{"compound": "chalcopyrite BeSnAs2", "space_group": "I-42d", "method": "HSE", "N_v*K* for holes (HSE06)": 0.8, "hole mass m_h along the lowest-mass direction with the HSE06 hybrid functional [m_0]": 0.30, "largest principal hole effective mass (HSE06) [m_0]": 0.40, "smallest HSE06-calculated vertical energy distance from the hole band to the next band near the VB edge [eV]": 0.08, "assured HSE06 complexity factor for holes": 0.8, "assured hole DOS mass m_dh calculated with the HSE06 hybrid functional [m_0]": 0.29}
{"compound": "In6N3PAs2", "space_group": "P3m1", "system": "P3m1 order with 0% unlike pairs", "method": "GGA-PBEsol", "volume per atom [Å^3/atom]": 20.8}
{"compound": "C10H8CdN2O4S", "space_group": "P-42_1m", "method": "r2SCAN+rVV10", "electric field gradient V_zz at Cd [×10²¹ V/m²]": 3.45, "EFG asymmetry parameter η at the Cd site": 0.85, "electric field gradient V_zz at O [×10²¹ V/m²]": 13.7, "EFG asymmetry parameter η at the O site": 0.16, "O quadrupolar coupling constant C_Q (absolute value) [MHz]": 8.47, "frequency of the uppermost O NQR line [MHz]": 2.53}
{"compound": "K3DyY2S6", "space_group": "C2/m", "method": "r2SCAN+rVV10", "hole effective mass along the b axis [m_0]": 0.65, "hole effective mass along the a axis [m_0]": 0.65, "hole effective mass m_h* normal to the (001) plane [m_0]": 3.8}